CuCdSeI [P-3m1, trigonal] was studied in r2SCAN+D4, where its volume of the unit cell (Z = 2) equals 223.0 Å³ and its volume per atom equals 27.87 Å³. Within SG4, PbMg5Se4Te2 [P3m1, trigonal] is found to have a volume of the unit cell (Z = 1) of 361.8 Å³. Within HSE06, PbGeSi2O8 [Immm] is found to have a volume of the unit cell of 229.4 Å³ and a number of formula units Z of 2. HfAl3C3Si [R3m, rhombohedral] was studied in r2SCAN, where its volume of the unit cell (hexagonal axes) equals 293.6 Å³ and its number of formula units Z equals 3. FeNi2B [Pnma, orthorhombic] was studied in r2SCAN, where its volume of the unit cell equals 152.5 Å³ and its number of formula units Z equals 4. KCa4Sb3 [P4/mmm] was studied in MS0, where its volume of the unit cell (Z = 1) equals 325.6 Å³. Fe8SbAs3 [I4mm, tetragonal] was studied in PBEsol, where its volume of the unit cell equals 310.9 Å³ and its number of formula units Z equals 2. Within r2SCAN+U, O1-nickel dioxide [P-3m1, trigonal] is found to have a volume of the unit cell (Z = 1) of 30.81 Å³. In3Ga2As5 [R3m] was studied in PET-OMat-S (machine-learned potential), where its volume of the unit cell (hexagonal axes) equals 820.9 Å³, its number of formula units Z equals 3 and its volume per atom equals 27.36 Å³. Within PBEsol, hcp yttrium [P6_3/mmc, hexagonal] is found to have a volume of the unit cell (2 atoms) of 62.35 Å³. Within LDA, CuPt-ordered In2AsSb [R3m, rhombohedral] is found to have a volume of the unit cell (hexagonal axes) of 367.9 Å³ and a number of atoms in the cell of 12. Within SevenNet-l3i5 (machine-learned potential), PtPdSi2 [P2_1/m, monoclinic] is found to have a volume of the unit cell (8 atoms) of 122.6 Å³.